Simulation summary

Q: What does PET-MAD, harmonic, on a structure that the potential relaxed and DFT didn't give for TiAlAs2 (space group #31)?
A: The edge ratio ν_high/ν_low of the lowest-lying vibrational band gap predicted by an ML potential (1 for a gapless spectrum) is 1.08, the zero-point vibrational energy (ZPVE) from a machine-learning interatomic potential is 39.7 meV per atom and the MLIP vibrational entropy S_vib at 298 K is 113.2 J/(mol K).